Simulation summary

Within r²SCAN, CaVNiP2 (I-4m2) is found to have a single-crystal elastic constant C11 of 182 GPa, a single-crystal elastic constant C12 of 55.7 GPa, a single-crystal elastic constant C13 of 51.4 GPa, a single-crystal elastic constant C33 of 62.6 GPa, a single-crystal elastic constant C44 of 27.6 GPa and a single-crystal elastic constant C66 of 71.9 GPa.